Within SCAN+rVV10, the (101) facet of SnBa4P in #123 (film thickness 18.2 Å) is found to have a work function of 1.9 eV.
Within r2SCAN+SOC, the (11-20) facet of PtSrBaGe in #160 (film thickness 4.4 Å) is found to have a work function of 2.7 eV.
The (11-20) facet of InCu2IrSc4 in #166 (film thickness 11.6 Å) was studied in HSE, where its work function equals 3.7 eV.
Within r²SCAN, the (110) facet of Heusler MnRu2Si (top layer MnRu2Si, then MnRu2Si) is found to have a work function of 4.7 eV.
The (110) facet of GaCa2Si in #38 (film thickness 8.9 Å) was studied in MS-B86bl, where its work function equals 3.1 eV.
The (100) facet of SnSi4C2Ge3 in #44 (film thickness 5.2 Å) was studied in HSE, where its work function equals 4.7 eV.
Within r²SCAN, the (100) facet of TaTi3C4 in #221 (top layer Ti2C2, then TiTaC2) is found to have a work function of 4.1 eV.
The (100) surface of Fe2CoCu in P4/mmm was studied in r²SCAN, where its work function equals 3.9 eV.
Within r²SCAN, the (10-10) facet of Rh3LaSi2 in #191 (top layer LaRh, then Si) is found to have a work function of 3.6 eV.
Within r²SCAN, the (011) surface of NdYbS3 in Cmcm (ending in S over S, S and Nd2Yb2) is found to have a work function of 6.3 eV.
Within r²SCAN, the (001) surface of TcAl6 in Cmcm (ending in half a plane of Al over 2 Al) is found to have a work function of 4.5 eV.
A (001) film of HfCoAl2 (about 13 Å thick (on the ordered crystal's own axes)) was studied in HSE, where its work function equals 3.9 eV.
Within GGA-PBEsol, the (110) facet of NiCoFe in #123 (film thickness 3.5 Å) is found to have a work function of 4.8 eV.
Within r²SCAN, the (111) facet of Fe21Mn2B6 in #225 (top layer 3 Fe, then 3 Fe and 3 B) is found to have a work function of 4.2 eV.
Within r²SCAN, the (01-12) surface of LaNi3Al9 in R32 (ending in Al over Al and 2 Ni) is found to have a work function of 4.3 eV.
The (10-12) facet of PtCo2 in #164 was studied in r²SCAN, where its work function equals 4.9 eV.